Ba5Bi2O10 in Cc / DFT-r2SCAN / highest e_31,f under substrate clamping 0.23 C/m² / maximum energy harvesting figure of merit 0.31 GPa